Simulation summary

Crystal  Symmetry  Method  Magnetic moment [μB/formula unit]
W$_{2}$CoNiSi$_{2}$  Amm2  r2SCAN  0.00
WCo$_{4}$GeB$_{2}$  I4/mcm  r2SCAN  0.00